crystal; space group; functional; result
intermetallic CaSc3Ag4; #123; r²SCAN; "intraband plasma frequency 4.85 eV; square root of the mean-square Fermi velocity 5.09 ×10⁵ m/s; figure of merit ρ0λ 11.1 ×10⁻¹⁶ Ω m²; lowest Drude plasma frequency 4.81 eV; highest plasma frequency ωp in any direction 4.87 eV; resistivity scaling figure of merit ρλ for the best axis 10.9 ×10⁻¹⁶ Ω m²"
scandium(III) selenide; #163; r²SCAN; "K/G 1.59; speed of sound (longitudinal) 4.76 km s⁻¹; speed of sound (transverse waves) 2.78 km s⁻¹; mean sound velocity vm 3.09 km s⁻¹; Debye temperature θD 316 K; κph,min 0.68 W/mK"